Within r²SCAN, the 121Sb Mössbauer resonance in orthorhombic Zr2Sb (zirconium antimonide) (#62) is found to have a Sb Mössbauer shift δ (w.r.t. InSb) of 2.25 mm/s, an electric quadrupole interaction parameter eQV_zz for antimony of -3.57 mm/s, an EFG tensor eigenvalue Vzz for Sb of 8.15 ×10²¹ V/m² and a Sb-site field-gradient asymmetry parameter of 0.35.
The 121Sb Mössbauer resonance in monoclinic BiSbSc4Te2 (#10) was studied in r2SCAN+rVV10, where its Sb Mössbauer shift δ (w.r.t. InSb) equals 1.60 mm/s, its electric quadrupole interaction parameter eQV_zz for antimony equals -0.25 mm/s, its EFG tensor eigenvalue Vzz for Sb equals 0.58 ×10²¹ V/m² and its Sb-site field-gradient asymmetry parameter equals 0.10.
The 121Sb Mössbauer spectrum of MnAl2Sb2(PO4)6 (R-3) was studied in r²SCAN, where its Sb Mössbauer shift δ (w.r.t. InSb) equals 9.82 mm/s, its electric quadrupole interaction parameter eQV_zz for antimony equals -0.83 mm/s, its EFG tensor eigenvalue Vzz for Sb equals 1.90 ×10²¹ V/m² and its Sb-site field-gradient asymmetry parameter equals 0.00.
Within r²SCAN, the 121Sb Mössbauer resonance in orthorhombic O2SbSrTe (#63) is found to have a Sb Mössbauer shift δ (w.r.t. InSb) of -3.48 mm/s, an electric quadrupole interaction parameter eQV_zz for antimony of 12.25 mm/s, an EFG tensor eigenvalue Vzz for Sb of -27.9 ×10²¹ V/m² and a Sb-site field-gradient asymmetry parameter of 0.22.
Within r2SCAN+rVV10, the 121Sb Mössbauer resonance in orthorhombic Ba2InS5Sb (#36) is found to have a Sb Mössbauer shift δ (w.r.t. InSb) of -7.77 mm/s, an electric quadrupole interaction parameter eQV_zz for antimony of 7.63 mm/s, an EFG tensor eigenvalue Vzz for Sb of -17.4 ×10²¹ V/m² and a Sb-site field-gradient asymmetry parameter of 0.01.
The 121Sb Mössbauer spectrum of La6Ge2SbTe3 (C2/m) was studied in r2SCAN+rVV10, where its Sb Mössbauer shift δ (w.r.t. InSb) equals 1.14 mm/s, its electric quadrupole interaction parameter eQV_zz for antimony equals -1.00 mm/s, its EFG tensor eigenvalue Vzz for Sb equals 2.29 ×10²¹ V/m² and its Sb-site field-gradient asymmetry parameter equals 0.29.
The 121Sb Mössbauer resonance in orthorhombic NiPd3Sb2 (nickel palladium antimonide) (#72) was studied in r²SCAN, where its Sb Mössbauer shift δ (w.r.t. InSb) equals 0.91 mm/s, its electric quadrupole interaction parameter eQV_zz for antimony equals 3.66 mm/s, its EFG tensor eigenvalue Vzz for Sb equals -8.35 ×10²¹ V/m² and its Sb-site field-gradient asymmetry parameter equals 0.08.
Within r²SCAN, the 121Sb Mössbauer resonance in tetragonal Mg4SnSb (magnesium tin antimonide) (#123) is found to have a Sb Mössbauer shift δ (w.r.t. InSb) of 0.89 mm/s, an electric quadrupole interaction parameter eQV_zz for antimony of 0.31 mm/s, an EFG tensor eigenvalue Vzz for Sb of -0.70 ×10²¹ V/m² and a Sb-site field-gradient asymmetry parameter of 0.00.
The 121Sb Mössbauer resonance in hexagonal AuC2Hf4Sb (#187) was studied in r²SCAN, where its Sb Mössbauer shift δ (w.r.t. InSb) equals 0.32 mm/s, its electric quadrupole interaction parameter eQV_zz for antimony equals 9.22 mm/s, its EFG tensor eigenvalue Vzz for Sb equals -21.0 ×10²¹ V/m² and its Sb-site field-gradient asymmetry parameter equals 0.00.
The 121Sb Mössbauer resonance in monoclinic KS2Sb (#15) was studied in r2SCAN+rVV10, where its Sb Mössbauer shift δ (w.r.t. InSb) equals -4.15 mm/s, its electric quadrupole interaction parameter eQV_zz for antimony equals 11.22 mm/s, its EFG tensor eigenvalue Vzz for Sb equals -25.6 ×10²¹ V/m² and its Sb-site field-gradient asymmetry parameter equals 0.73.